DFT results

With r2SCAN, we obtain for cubic Laves phase Be2Cu a DOS at E_F of 0.14 per eV per atom. Calculations on W3Cr5 in Amm2 with r2SCAN yield a bulk modulus B_0 of 183 GPa. Calculations on Co2Fe8Si(201) surface in C2/m with r2SCAN yield a surface energy per unit area of 2.58 J m⁻². Calculations on Au3ScO6 in C2/m with r2SCAN yield a volume of 13.6 Å³ per atom.